Simulation summary

| Compound | Symmetry | Case | Functional | Result |
|---|---|---|---|---|
| cubic perovskite SrNbO3 | Pm-3m | - | DFT-PBEsol | energy width W of the d bands nearest the Fermi level 3.91 eV; dominant hopping parameter t for the frontier d bands 0.416 eV; energy spread of the frontier d-orbital levels 0.00 eV; Hubbard parameter U of the frontier d bands in the constrained random-phase approximation 2.9 eV; cRPA Hund's coupling J for the frontier d bands 0.27 eV; U/W (cRPA, frontier d bands) 0.75 |
| YCr(BO3)2 | R-3 | - | DFT-PBEsol | energy width W of the d bands nearest the Fermi level 0.38 eV; dominant hopping parameter t for the frontier d bands 0.032 eV; energy spread of the frontier d-orbital levels 0.03 eV |
| Li2CoBr2Cl2 | Cmmm | bands: pbesol | DFT-PBEsol | energy width W of the d bands nearest the Fermi level 1.59 eV; dominant hopping parameter t for the frontier d bands 0.172 eV; energy spread of the frontier d-orbital levels 0.87 eV |
| NiI2 | Fd-3m | - | DFT-PBEsol | energy width W of the d bands nearest the Fermi level 0.95 eV; dominant hopping parameter t for the frontier d bands 0.079 eV; dimensionality of the strong-hopping network 3; energy spread of the frontier d-orbital levels 0.00 eV |